* Ba2YInTe5 (Cmc21): optB86b-vdW cell volume (Z = 4) 1289 Å³, volume per atom 35.81 Å³
* Mn2Si (Cmcm): r²SCAN cell volume 1227 Å³, number of atoms in the cell 96
* Hf3RuCN3 (Pm-3m): r²SCAN cell volume 91.73 Å³, number of atoms in the cell 8, volume per atom 11.47 Å³
* Y3Zn2Al4 (C2/m): r²SCAN cell volume 373.3 Å³, number of atoms in the cell 18
* La2MgMnO6 (R-3): r2SCAN+U cell volume (hexagonal axes) 350.1 Å³, number of atoms in the cell 30, volume per atom 11.67 Å³
* SrCaSn2O6 (Amm2): GGA-PBEsol cell volume 253.2 Å³, number of formula units Z 2
* TiWCoAl (Pmmm): GGA-PBE cell volume (Z = 1) 56.77 Å³
* lithium magnesium borate (C2/c): r²SCAN cell volume (Z = 8) 453.6 Å³
* BaSrBi2O2S3 (Cm): HSE12s cell volume 428.7 Å³, number of atoms in the cell 18
* In2AlBAs4 (Amm2): mBEEF cell volume (16 atoms) 366.4 Å³
* YAuO2 (P63/mmc): PET-OMAD-S (machine-learned potential) cell volume 129.1 Å³, number of formula units Z 2, volume per atom 16.14 Å³
* RbP3O8 (P-3): r²SCAN cell volume (Z = 1) 156.0 Å³